Computed values

crystal  functional  lattice relaxation energy for the first electron [eV]  E_opt of the first trapped electron [eV]
four-coordinate vacancy next to Y in HfO2 (Δμ(O) = −4.5 eV)  VASP (PBEsol, Makov-Payne)  1.04  2.70